{"compound": "In5Te6Cl3", "space_group": "Pm", "method": "r2SCAN+rVV10", "volume per atom [Å3/atom]": 37.2}
{"compound": "RbNiF₄", "space_group": "P-1", "method": "GGA-PBE", "net magnetic moment μ [μB per atom]": 0.04}
{"compound": "TlF", "space_group": "Imm2", "method": "HSE", "calculated bandgap energy [eV]": 3.43}
{"compound": "PdTe", "space_group": "Fm-3m", "method": "r²SCAN", "planar-surface αs [%]": 17, "quasi-static Q_LSPR (−ε1/ε2) at 633 nm": 5.05, "reflectivity at 633 nm [%]": 91, "T_vis (daylight, 10 nm thick film) [%]": 58}
{"compound": "Be₄B₂C", "space_group": "P-3m1", "method": "r²SCAN", "heat of formation [eV/atom]": -0.01}
{"compound": "AlB4O6N", "space_group": "P63mc", "method": "r²SCAN", "net magnetic moment μ [μB per atom]": 0.00}
{"compound": "SrHgO₂", "space_group": "R-3m", "method": "an optimally tuned hybrid (PBE-based)", "tuned percentage of short-range HF exchange [%]": 24.6, "spread of the Wannier function used for tuning [Å²]": 1.39}
{"compound": "Ge₄SSe₃", "space_group": "Pmc2₁", "system": "two-dimensional (2D) nanosheet, 1 layer", "method": "DFT-LDA", "cleavage energy [J m-2]": 0.47}
{"compound": "K₃As", "space_group": "P6₃/mmc", "method": "r²SCAN", "crystallographic density Dx [g/cc]": 2.15, "formation energy with respect to competing phases [meV atom⁻¹]": -96, "atomisation energy per atom [eV/atom]": 1.82, "lab value": "density = 2.14 g/cm³"}
{"compound": "IBrCl₂", "space_group": "P-1", "method": "HSE", "calculated bandgap energy [eV]": 2.28}
{"compound": "RbMgF₃", "space_group": "R-3", "method": "r2SCANh", "net magnetic moment μ [μB per atom]": 0.00}
{"compound": "Al2PAs", "space_group": "P3m1", "system": "(11-20) surface, 11.8 Å film", "method": "HSE06@PBE", "calculated bandgap energy [eV]": 2.29}